Computed values

Formula, Space group, Theory, Result
TiW₃P₆O₂₄, "P1, triclinic", DFT-HSE06, sizes of the largest moments within atomic spheres (W) 0.91 μB
Cu₂NaK₂Cl₆, "C2/m, monoclinic", DFT-HSE06, sizes of the largest moments within atomic spheres (Cu) 0.35 μB